Crystal, Space group, Case, Method, Result
Mn4N3, "I4/mmm, no. 139", -, "r²SCAN, harmonic, at constant volume", "Cv (r2SCAN, harmonic, T = 298 K) 142.1 J/(mol K)"
Ag2AuZnGa, P21/m, -, r²SCAN, energy above hull (E_hull) 72 meV/atom; cohesive energy (E_coh) 2.75 eV per atom; electronic DOS g(EF) 0.27 per eV per atom; bare electronic specific heat coefficient γ 3.20 mJ/(mol K²); mass density 11.09 g/cc; E_form (SOC) -0.063 eV per atom
GdNi3Al9, R32, -, "r²SCAN, harmonic", upper edge divided by lower edge of the lowest-frequency gap in the r2SCAN phonon spectrum (set to 1 without a gap) 1.05; phonon zero-point energy computed with the r2SCAN functional 45.9 meV/atom; r2SCAN vibrational entropy at 298 K 313 J/(mol K)
Mn8Sn2B3, "Pmmn, no. 59", -, r²SCAN, energy above hull (E_hull) 78 meV/atom; cohesive energy (E_coh) 4.09 eV per atom; electronic DOS g(EF) 0.41 per eV per atom; bare electronic specific heat coefficient γ 12.5 mJ/(mol K²); mass density 7.04 g/cc; E_form (SOC) -0.169 eV per atom
Ti2WMoCo8, "P3m1, no. 156", -, PBEsol+DMFT, electronic specific heat coefficient Cel/T 87.07 mJ/(mol K²)
ordered Sn0.2Si0.8, "Imma, no. 74", -, r²SCAN, minimum optical phonon frequency ω_min at the Γ point (imaginary modes negative) 45.97 1/cm; direction-averaged CLTE at 300 K 2.117 ppm/K; Grüneisen γ(300 K) 0.338; Cp (300 K) 20.97 J/(mol K); S(298.15 K) 24.64 J/(mol K)
LaScRu2O6, "R3, no. 146", -, PBEsol+DMFT, electronic specific heat coefficient Cel/T 74.96 mJ/(mol K²)
YPt6Sb, "P4/mmm, no. 123", -, r²SCAN, energy above hull (E_hull) 67 meV/atom; cohesive energy (E_coh) 5.71 eV per atom; electronic DOS g(EF) 0.36 per eV per atom; bare electronic specific heat coefficient γ 6.88 mJ/(mol K²); mass density 16.98 g/cc; E_form (SOC) -0.573 eV per atom
Fe3GaN, "Cmcm, no. 63", -, PBEsol+DMFT, electronic specific heat coefficient Cel/T 73.50 mJ/(mol K²)
RuFeIr4, "Pmmm, no. 47", "(1 1 0) face, film thickness 6.5 Å", PBEsol+DMFT, electronic specific heat coefficient Cel/T 56.886 mJ/(mol K²)
Sr3Pt5In6, Pmmn, -, r²SCAN, energy above hull (E_hull) 28 meV/atom; cohesive energy (E_coh) 4.23 eV per atom; electronic DOS g(EF) 0.50 per eV per atom; bare electronic specific heat coefficient γ 16.5 mJ/(mol K²); mass density 10.16 g/cc; E_form (SOC) -0.763 eV per atom
Ti5Co5Sn2C3, "I4/mmm, no. 139", "double counting: fixed, bands: pbesol, kelvin: 600", PBEsol+DMFT at 600 K with a fixed double counting, "proportion of states on the magnetic ions at the poorer edge of the DMFT band gap, defined as 0 if the gap is absent or set by a broad band 0.00 %; electronic heat capacity coefficient by DMFT 78 mJ/(mol K²)"
Sc6MgAl, "P4/mmm, no. 123", -, r²SCAN, energy above hull (E_hull) 48 meV/atom; cohesive energy (E_coh) 3.79 eV per atom; electronic DOS g(EF) 1.00 per eV per atom; bare electronic specific heat coefficient γ 18.88 mJ/(mol K²); mass density 2.88 g/cc
Ca5YSe6, C2/m, -, r²SCAN+rVV10, energy above hull (E_hull) 13 meV/atom; cohesive energy (E_coh) 4.91 eV per atom; electronic DOS g(EF) 0.21 per eV per atom; bare electronic specific heat coefficient γ 5.8 mJ/(mol K²); mass density 4.19 g/cc
Ca3VN3, "Cmcm, no. 63", -, r²SCAN, constant-volume heat capacity at 50 K 16.8 J/(mol K); constant-volume heat capacity at 100 K 62.3 J/(mol K); constant-volume heat capacity at 200 K 116.9 J/(mol K); constant-volume heat capacity at 298 K 140.7 J/(mol K); constant-volume heat capacity at 600 K 163.8 J/(mol K); constant-volume heat capacity at 1000 K 170.8 J/(mol K)
Zr2Mn17, "Cm, no. 8", -, r²SCAN, energy above hull (E_hull) 79 meV/atom; cohesive energy (E_coh) 3.46 eV per atom; electronic DOS g(EF) 0.66 per eV per atom; bare electronic specific heat coefficient γ 29.8 mJ/(mol K²); mass density 6.34 g/cc
LaCo2Ga5, "Immm, no. 71", -, PBEsol+DMFT, electronic specific heat coefficient Cel/T 12.904 mJ/(mol K²)
Hf2Zr2O, "P4/mmm, no. 123", -, r²SCAN, energy above hull (E_hull) 55 meV/atom; cohesive energy (E_coh) 6.55 eV per atom; electronic DOS g(EF) 0.67 per eV per atom; bare electronic specific heat coefficient γ 7.85 mJ/(mol K²); mass density 9.98 g/cc; E_form (SOC) -1.161 eV per atom
Zn7Rh, "Fm-3m, no. 225", -, PBEsol+DMFT, electronic specific heat coefficient Cel/T 6.080 mJ/(mol K²)
ThRu2Ge2, "I4/mmm, no. 139", -, r²SCAN, energy above hull (E_hull) 0.0 meV/atom; cohesive energy (E_coh) 6.00 eV per atom; electronic DOS g(EF) 0.45 per eV per atom; bare electronic specific heat coefficient γ 5.35 mJ/(mol K²); mass density 10.56 g/cc; E_form (SOC) -0.745 eV per atom
MoP2, "C2/m, no. 12", at 12 gigapascals, PBEsol+DMFT, electronic specific heat coefficient Cel/T 1.443 mJ/(mol K²)
Ti8MoAl2, "C2/m, no. 12", -, r²SCAN, energy above hull (E_hull) 51 meV/atom; cohesive energy (E_coh) 4.76 eV per atom; electronic DOS g(EF) 0.65 per eV per atom; bare electronic specific heat coefficient γ 16.9 mJ/(mol K²); mass density 4.80 g/cc
Ba2NiPd, "R3m, no. 160", -, r²SCAN+rVV10, energy above hull (E_hull) 86 meV/atom; cohesive energy (E_coh) 3.68 eV per atom; electronic DOS g(EF) 0.56 per eV per atom; bare electronic specific heat coefficient γ 5.28 mJ/(mol K²); mass density 5.28 g/cc
KBaPS4, "Pnma, no. 62", -, r²SCAN+rVV10, constant-volume heat capacity at 50 K 59.5 J/(mol K); constant-volume heat capacity at 100 K 102.2 J/(mol K); constant-volume heat capacity at 200 K 139.3 J/(mol K); constant-volume heat capacity at 298 K 154.7 J/(mol K); constant-volume heat capacity at 600 K 168.7 J/(mol K); constant-volume heat capacity at 1000 K 172.2 J/(mol K)
K4Ce3VO8, "R-3m, no. 166", -, r²SCAN+U, energy above hull (E_hull) 86 meV/atom; electronic DOS g(EF) 0.67 per eV per atom; bare electronic specific heat coefficient γ 25.4 mJ/(mol K²); mass density 4.73 g/cc
BaMg(CO3)2, R-3c, -, r²SCAN, vibrational entropy at 50 K 21 J/(mol K); vibrational entropy at 100 K 62 J/(mol K); vibrational entropy at 200 K 136 J/(mol K); vibrational entropy at 298 K 194 J/(mol K); vibrational entropy at 600 K 322 J/(mol K); vibrational entropy at 1000 K 434 J/(mol K)
CuAl with zinc occupying 2 out of 10 copper sites, -, -, r²SCAN, (V_compound − V_elements)/V_elements 0.978 %; formation energy (E_form) -0.182 eV/atom; energy relative to competing phases 0.0098 eV/atom
Mg(XeF2)2(AsF6)2, "Pbam, no. 55", -, r²SCAN+rVV10, vibrational entropy at 50 K 90 J/(mol K); vibrational entropy at 100 K 206 J/(mol K); vibrational entropy at 200 K 401 J/(mol K); vibrational entropy at 298 K 554 J/(mol K); vibrational entropy at 600 K 876 J/(mol K); vibrational entropy at 1000 K 1132 J/(mol K)
CaAm2(BO3)2, "C2/m, no. 12", -, r²SCAN, energy above hull (E_hull) 39 meV/atom; cohesive energy (E_coh) 6.21 eV per atom; electronic DOS g(EF) 0.03 per eV per atom; bare electronic specific heat coefficient γ 0.8 mJ/(mol K²); mass density 7.73 g/cc; E_form (SOC) -2.893 eV per atom
Y6AgAl2, Immm, -, r²SCAN, energy above hull (E_hull) 41 meV/atom; cohesive energy (E_coh) 4.12 eV per atom; electronic DOS g(EF) 0.60 per eV per atom; bare electronic specific heat coefficient γ 12.69 mJ/(mol K²); mass density 4.60 g/cc
ordered Ba0.5Ca0.5Ge, "Pnma, no. 62", -, r²SCAN, energy above hull (E_hull) 46 meV/atom; cohesive energy (E_coh) 3.66 eV per atom; electronic DOS g(EF) 0.24 per eV per atom; bare electronic specific heat coefficient γ 1.12 mJ/(mol K²); mass density 4.59 g/cc
Zr2Nb, P4/nmm, -, r²SCAN, energy above hull (E_hull) 65 meV/atom; cohesive energy (E_coh) 5.87 eV per atom; electronic DOS g(EF) 1.40 per eV per atom; bare electronic specific heat coefficient γ 9.93 mJ/(mol K²); mass density 7.08 g/cc